Q: What does DFT (r2SCAN) give for Ca₂PdAs₂ in C2/m?
A: The unit cell volume is 447.0 Å³ and the number of atoms in the cell is 20.

Task: estimate the DFT (r2SCAN) result for Tl₃VS₄ in I-43m.
Answer: unit cell volume 437.3 Å³ and number of formula units Z 2

Task: estimate the DFT (PBEsol) result for ScVO₄ in Cmcm.
Answer: unit cell volume (Z = 4) 310.0 Å³

Task: estimate the DFT (r2SCAN) result for MoO in I4132.
Answer: unit cell volume 558.2 Å³ and number of atoms in the cell 48

Task: estimate the mBEEF result for Pt₅In in P-62m.
Answer: unit cell volume 92.47 Å³, number of atoms in the cell 6 and volume per atom 15.41 Å³

Q: What does DFT (PBEsol) give for RuCo₂NiSi₈ in R3m?
A: The unit cell volume (hexagonal axes) is 473.2 Å³ and the number of formula units Z is 3.

Task: estimate the PET-MAD-S 1.6 (machine-learned potential) result for Ti₃Nb₃Al₂C₄ in P3m1.
Answer: unit cell volume 155.7 Å³ and number of atoms in the cell 12

Task: estimate the DFT (PBEsol) result for MnPdNi₂ in I-4m2 (remark: not the ground state).
Answer: unit cell volume (Z = 2) 96.57 Å³

Q: What does PET-MAD-S 1.6 (machine-learned potential) give for LiTaO3 in Cmcm?
A: The unit cell volume (20 atoms) is 275.8 Å³ and the volume per atom is 13.79 Å³.

Task: estimate the DFT (r2SCAN) result for Sc₂ZrCo₉ in R-3m.
Answer: unit cell volume (hexagonal axes, 36 atoms) 476.3 Å³ and volume per atom 13.23 Å³

Task: estimate the DFT (PBEsol) result for RuNiGeSi in P2₁/m.
Answer: unit cell volume (Z = 2) 106.9 Å³ and volume per atom 13.36 Å³

Task: estimate the SevenNet-0 (machine-learned potential) result for ordered Sn₀.₄Si₀.₃Ge₀.₃ in Cm.
Answer: unit cell volume (20 atoms) 543.0 Å³

Task: estimate the HSE06+D3 result for ZnIn₂SnP₄ in I-42m.
Answer: unit cell volume 373.0 Å³ and number of formula units Z 2

Task: estimate the rev-vdW-DF2 result for InBN₂ in Amm2.
Answer: unit cell volume (Z = 8) 380.3 Å³ and volume per atom 11.88 Å³

Q: What does PET-OMat-S (machine-learned potential) give for IrPtSi2 in Pmn21?
A: The unit cell volume (8 atoms) is 119.1 Å³.

Q: What does DFT (PBEsol) give for MgZrPdCd in F-43m?
A: The unit cell volume (16 atoms) is 294.7 Å³.